DFT results

## Hg4TeSe3 (Pmn21)
r²SCAN+rVV10 results
states at the Fermi level per eV per atom of its element (Hg 5d): 0.001
states at the Fermi level per eV per atom of its element (Te 5s): 0.00
states at the Fermi level per eV per atom of its element (Te 5p): 0.011
states at the Fermi level per eV per atom of its element (Se 4p): 0.009

## ScNbZn4 (F-43m)
DFT (r2SCAN) results
states at the Fermi level per eV per atom of its element (Sc 3d): 0.35
states at the Fermi level per eV per atom of its element (Nb 4d): 0.79
states at the Fermi level per eV per atom of its element (Zn 3d): 0.011

## orthorhombic La-Ru-Ag compound La5Ru2Ag2 (Cmce, orthorhombic)
DFT (r2SCAN) results
states at the Fermi level per eV per atom of its element (La 5d): 0.66
states at the Fermi level per eV per atom of its element (La 4f): 0.062
states at the Fermi level per eV per atom of its element (Ru 4d): 0.21
states at the Fermi level per eV per atom of its element (Ag 4d): 0.028

## tetragonal Sr-Pt-Cu-Sn compound Sr2PtCu3Sn4 (P-4m2, tetragonal)
DFT (r2SCAN) results
states at the Fermi level per eV per atom of its element (Sr 4d): 0.41
states at the Fermi level per eV per atom of its element (Pt 5d): 0.35
states at the Fermi level per eV per atom of its element (Cu 3d): 0.11
states at the Fermi level per eV per atom of its element (Sn 5s): 0.068
states at the Fermi level per eV per atom of its element (Sn 5p): 0.47

## tetragonal V-W-Cr compound VW3Cr2 (P4/mmm, tetragonal)
DFT (r2SCAN) results
states at the Fermi level per eV per atom of its element (V 3d): 0.88
states at the Fermi level per eV per atom of its element (W 5d): 0.28
states at the Fermi level per eV per atom of its element (Cr 3d): 0.52

## monoclinic Ba-Rh-Pt-Au compound Ba8RhPtAu2 (P2/m, monoclinic)
DFT (r2SCAN) results
states at the Fermi level per eV per atom of its element (Ba 5d): 0.47
states at the Fermi level per eV per atom of its element (Rh 4d): 0.12
states at the Fermi level per eV per atom of its element (Pt 5d): 0.046
states at the Fermi level per eV per atom of its element (Au 5d): 0.015

## Hf7B6CN2 (Cmmm)
DFT (r2SCAN) results
states at the Fermi level per eV per atom of its element (Hf 5d): 0.44
states at the Fermi level per eV per atom of its element (B 2p): 0.078
states at the Fermi level per eV per atom of its element (C 2p): 0.15
states at the Fermi level per eV per atom of its element (N 2p): 0.11

## tetragonal La-Y-Sc compound LaY6Sc (P4/mmm, tetragonal)
DFT (r2SCAN) results
states at the Fermi level per eV per atom of its element (La 5d): 0.62
states at the Fermi level per eV per atom of its element (La 4f): 0.10
states at the Fermi level per eV per atom of its element (Y 4d): 0.91
states at the Fermi level per eV per atom of its element (Sc 3d): 1.16